ordered ZnTe0.25Se0.75 (space group P-43m), V_{Zn} center by r2SCAN+rVV10 with HSE06 band edges (remark: further charges may be stable) -> unpaired electron count at charge +2 0.00, unpaired electron count at charge +1 1, unpaired electron count at charge 0 0.00, unpaired electron count at charge -1 1, unpaired electron count at charge -2 0.00
EuReH9 (space group P6_3/mmc) by r2SCAN shifted to the HSE06 gap -> zero-frequency electronic refractive index 2.07, ε_∞ 4.29, refractive index n (λ = 589 nm) 2.19, long-wavelength Δn 0.098, birefringence at a wavelength of 589 nm 0.165, direct absorption edge (α = 1 μm⁻¹) 2.48 eV
MnCo5Al4 (space group P4/mmm) by r2SCAN -> average interband ε₂ between 800 and 2500 nm 30
zincblende magnesium selenide by PBEsol (remark: without LO-TO splitting) -> highest Γ-point phonon frequency 271 cm^-1